Computed values

Task: estimate the r2SCAN with HSE06 band edges result for the Al$_\text{Ca}$ defect in CaAlO(BO$_{3}$) (Ccc2, orthorhombic).
Answer: unpaired electron count at charge +1 0.00, unpaired electron count at charge 0 1 and unpaired electron count at charge -1 0.00

Task: estimate the r2SCAN with HSE06 band edges result for the Zn$_\text{i}$ defect in quartz (silicon(IV) oxide) (P3$_{2}$21, trigonal) (remark: further charges may be stable).
Answer: unpaired electron count at charge +2 0.00, unpaired electron count at charge +1 1 and unpaired electron count at charge 0 0.00